DFT results

Compound & Symmetry & lab value & Method & S_vib at 50 K [J/(mol K)] & S_vib at 100 K [J/(mol K)] & S_vib at 200 K [J/(mol K)] & S_vib at 298 K [J/(mol K)] & S_vib at 600 K [J/(mol K)] & S_vib at 1000 K [J/(mol K)] \\
\hline
HfO2 & P42/nmc & HfO2 (phase not stated): standard entropy = 59.3 J/(mol K) (298 K) & r2SCAN & 5.7 & 18.3 & 42.3 & 62.7 & 107.4 & 143.7 \\
Pb2GeSe4O12 & P21/c, #14 & - & r2SCAN & 53 & 146 & 312 & 443 & 726 & 956 \\
Al2Zn3Se6 & R3, #146 & - & r2SCAN & 48 & 135 & 276 & 374 & 558 & 696 \\
SrY2Se4 & Cmcm & - & r2SCAN+rVV10 & 36.4 & 105.7 & 207.2 & 273.0 & 392.7 & 481.6 \\
manganotapiolite (Ta2MnO6) & - & - & r2SCAN+U & 13.5 & 46.8 & 118.8 & 180.9 & 315.9 & 424.8 \\
β-MoSi2 & P6222 & MoSi2 (I4/mmm): standard entropy = 65.1 J/(mol K) (298 K) & r2SCAN & 1.2 & 9.6 & 36.0 & 59.1 & 106.8 & 144.0 \\
Ni2Ta4C & Fd-3m, #227 & - & r2SCAN & 18.9 & 69.3 & 153.3 & 211.4 & 324.8 & 411.6 \\
In2Ca5Sb6 & Pbam, #55 & - & r2SCAN+rVV10 & 82 & 218 & 412 & 534 & 758 & 922 \\